First-principles data

compound & symmetry & system & theory & remark & result \\
\hline
C₃MoNbTi₂ & Cm & - & GGA-PBEsol & - & volume 11.4 Å³/atom \\
Cu₂O₇Sr₄ & P2₁/c & - & r2SCAN with spin–orbit coupling & The undoped crystal's own electrons and holes change the coefficient by 10 μV/K or more up to 10¹⁹ per cm³ at 900 K, and the second set's often at heavier doping and lower temperature too. Those values hang on the gap, and on giving electrons and holes the same relaxation time. r2SCAN usually makes a gap too narrow & undoped carriers of each sign (600 K) 2.6e+16 per cm³; undoped carriers of each sign (900 K) 1.9e+18 per cm³ \\
melt-quenched amorphous Ge–O (33.3 at.% Ge and 66.7 at.% O) & - & Li interstitial (Liᵢ), ⟨…⟩ over sites & HSE06 & this method failed its lab check; a learned potential made the glass & transition level above valence band (+1/0) 4.95 eV; transition level below conduction band (+1/0) 0.27 eV \\
Cs₃O₆OsRb₂ & C2/m & - & HSE06 & - & sizes of the largest moments within atomic spheres (Os) 0.42 μB \\
amorphous Ta64Ti13Zr12Si11 oxide & - & - & r2SCAN with HSE06's shift & a learned potential made the glass & theoretical Tauc gap 4.494 eV; refractive index at 633 nm 2.073 \\
B₂S₄Sr & R3̄ & - & BEEF-vdW & - & energy of formation -1.04 eV/atom \\
orthorhombic Ag₂O₄S & Fddd & vacancy on the O sublattice (V(O)), under the most favorable growth conditions for the defect & r2SCAN with HSE06 band edges & further charges may be stable & formation energy with Fermi level at valence band top (charge 0) 1.25 eV \\
LaPPt₅ & P4/mmm & - & GGA-PBEsol & - & lowest optical phonon at the zone centre (negative if imaginary) 58.96 cm⁻¹ \\
Ge₂O₇Tm₂(1 1 0) surface & Fd3̄m & - & r²SCAN & 4f levels left out & surface ionization energy 5.13 eV \\
BeAg2SiS4 & I-42m & - & r²SCAN & - & density 4.134 g/cm³; mean distance to the nearest neighbour 2.249 Å; lattice constant a 4.996 Å; lattice constant c 12.27 Å; mean distance from Ag to its 4 nearest neighbours 2.553 Å \\
PdTa₇ & Pm3̄ & - & SevenNet-0 (machine-learned potential) & - & volume 18.2 Å³/atom \\
Ga₂S₂Te & I4₁md & W on the Ga site (W(Ga)), 1/16 substitution & WC & - & theoretical gap between filled and empty levels 0.032 eV \\
Na3AlH6 & Fm-3m & - & r2SCAN shifted to the HSE06 gap & - & onset of direct absorption at 10 per μm 5.81 eV; direct absorption at 589 nm 0.00 per μm; efficiency of an ideal solar cell 0.5 μm thick by direct absorption 0.0 % \\
Pd2HfF8 & C2/m & - & r2SCAN shifted to the HSE06 gap & - & onset of direct absorption at 1 per μm 4.00 eV; theoretical onset above band gap 0.03 eV; onset of direct absorption at 10 per μm 4.02 eV; direct absorption at 589 nm 0.00 per μm; efficiency of an ideal solar cell 0.5 μm thick by direct absorption 0.0 % \\
amorphous Si59Al35B6 oxynitride with 34% N & - & - & r²SCAN & a learned potential made the glass & static dielectric constant 7.343 \\
CoNbTe₂(1 0 0) surface & P2₁/c & - & r2SCAN+rVV10 & - & surface energy 0.20 J/m2 \\
dehydroxylated pyrophyllite (Al₂O₁₁Si₄) & - & mobile electrons & HSE06 with spin–orbit coupling & - & Seebeck coefficient at 300 K (doping 1e+18 per cm³) -405 μV/K; Seebeck coefficient at 300 K (doping 1e+19 per cm³) -214 μV/K; Seebeck coefficient at 300 K (doping 1e+20 per cm³) -68 μV/K \\
polar orthorhombic HfO₂ & Pca2₁ & La on the Hf site complexed with Al on the Hf site (La(Hf)–Al(Hf)) & r²SCAN & the host may rearrange around Al_Hf–La_Hf(0) & transition level above valence band (0/-2) 0.76 eV \\
Ge₈SSe₇ & P1̄ & - & derived from AMSET without the carriers' screening of phonons (r2SCAN's bands fitted to HSE06's, with spin-orbit coupling), and from the phonons' Boltzmann equation (r2SCAN+rVV10) & - & peak figure of merit with holes at 600 K for the lattice scaled from 300 K 0.4 \\
SeTeV & C2/m & - & rev-vdW-DF2 & - & density of states within about 0.2 eV of the Fermi level 0.676 states/eV per atom; spin polarisation near the Fermi level -9.27 %; largest spin moment on one atom 0.797 μB \\
Ni₂O₇Se₂ & Cm & - & r2SCAN+U+rVV10 & - & mean spins with what they induce (Ni) 2 μB \\
O₂Si & C222 & - & r²SCAN & - & elastic constant (C44) 10.4 GPa; elastic constant (C55) 44.4 GPa; elastic constant (C66) 17.4 GPa \\
NbO₄Si & I4₁/amd & - & r²SCAN & - & shear modulus 87 GPa; Young's modulus 230 GPa \\
FeIr₅Mg₂Si₂ & P4/mbm & - & r²SCAN & - & states at the Fermi level per eV per atom of its element (Fe 3d) 0.16; states at the Fermi level per eV per atom of its element (Ir 5d) 0.29; states at the Fermi level per eV per atom of its element (Si 3p) 0.14 \\
AgPt₂Zr & P4/mmm & - & r²SCAN & - & resistivity times mean free path along worst axis 26.3 ×10⁻¹⁶ Ω m² \\
BrClHg₂P & C2/m & - & r2SCAN+rVV10 & - & energy above hull 0.0 meV/atom; cohesive energy 2.08 eV/atom; density 7.42 g/cm³; formation energy with spin-orbit coupling -0.519 eV/atom \\
In₂SSe₂ & I4₁md & - & r²SCAN & - & energy of formation -0.66 eV/atom \\
SrPt3In3 & Pmmn & - & r²SCAN & - & unscreened plasma energy of free electrons 4.75 eV; least unscreened plasma energy over polarisations 3.36 eV; lowest plasmon 11.58 eV; plasmonic quality −ε1/ε2 at 633 nm 0.74; sunlight absorbed by an opaque piece 32 %; daylight through a 10 nm film 35 % \\
Be₉Ta₂Ti & R3̄m & - & r²SCAN & - & resistivity times mean free path along worst axis 25.1 ×10⁻¹⁶ Ω m² \\
C₂₀H₁₈ & C2 & - & r2SCAN+D3(BJ) & - & energy of formation -0.05 eV/atom \\
Cu2BeSiTe4 & I-42m & F on Te's site, in the growth that favours it most & r2SCAN+rVV10 with HSE06 band edges & - & formation energy with Fermi level in mid gap 2.52 eV \\
MnTe₄V & P2/m & - & r2SCAN+rVV10 & - & electrons per atom (filled shells, Mn 3d) 5.5; band centre from the Fermi level (filled shells, Mn 3d) -3.24 eV; electrons per atom (filled shells, V 3d) 3.8; band centre from the Fermi level (filled shells, V 3d) -1.59 eV; electrons per atom (filled shells, Te 5s) 1.9; band centre from the Fermi level (filled shells, Te 5s) -11.08 eV \\